Computed values

At the vdW-DF3-opt1 level, tetragonal CdCaO₂ (P4/mmm, No. 123) shows an energy of mixing from CaO and CdO in the Fm-3m structure of -19.93 meV/atom.